DFT results

With DFT-r2SCAN, we obtain for Cu2AlTeSe2 [Cmc21, orthorhombic] a volume of the conventional unit cell (24 atoms) of 550.8 Å³.
With DFT-r2SCAN, we obtain for SrCd2P2 [P-3m1, trigonal] a unit cell volume (5 atoms) of 119.9 Å³.
Calculations on Hf2Se4IBr3 [P1, triclinic] with MACE-MPA-0+D3(BJ) (machine-learned potential) yield a unit cell volume of 279.0 Å³, a number of formula units Z of 1 and a volume per atom of 27.90 Å³.
With DFT-HSE06, we obtain for MgO2 [Cmcm] a volume of the conventional unit cell of 122.6 Å³ and a number of formula units Z of 4.
With r²SCAN+rVV10, we obtain for ZrTiAs [I4/mmm, tetragonal] a volume of the unit cell of 210.7 Å³, a number of atoms in the cell of 12 and a volume per atom of 17.56 Å³.
With DFT-r2SCAN, we obtain for CuGaAl [P4/nmm, tetragonal] a volume of the unit cell (Z = 2) of 94.26 Å³.
With r²SCAN+D4, we obtain for GeS2Br6F6 [P-3, trigonal] a cell volume V of 346.1 Å³ and a number of atoms in the cell of 15.
With r²SCAN+rVV10, we obtain for InSe [R-3m, rhombohedral] a unit cell volume (hexagonal axes) of 355.2 Å³, a number of atoms in the cell of 12 and a volume per atom of 29.60 Å³.
Calculations on Ag2ZnSiS4 [I-4, tetragonal] with DFT-r2SCAN yield a volume of the conventional unit cell (Z = 2) of 331.7 Å³ and a volume per atom of 20.73 Å³.
Calculations on ScIr2Ga [Fm-3m, cubic] with DFT-r2SCAN yield a volume of the unit cell (Z = 4) of 240.9 Å³.
With HSEsol, we obtain for LiMgGeSe3 [P-31m] a unit cell volume (12 atoms) of 254.8 Å³.
With DFT-r2SCAN, we obtain for PdGe2Te3Se [R-3m, rhombohedral] a cell volume V (hexagonal axes) of 1082 Å³ and a number of atoms in the cell of 42.
With PBE+D3(BJ), we obtain for Mg4SnSiO8 [F-43m, cubic] a volume of the unit cell of 585.7 Å³ and a number of formula units Z of 4.
With DFT-r2SCAN, we obtain for KPd3Bi4 [P-3m1, trigonal] a volume of the conventional unit cell (8 atoms) of 216.7 Å³ and a volume per atom of 27.09 Å³.
Calculations on Sc2HfTaO [P4/mmm, tetragonal] with CHGNet 0.3.0 (machine-learned potential) yield a volume of the unit cell (5 atoms) of 89.27 Å³.
Calculations on PbZrN2 [P3m1] with r²SCAN+rVV10 yield a unit cell volume (Z = 1) of 79.57 Å³.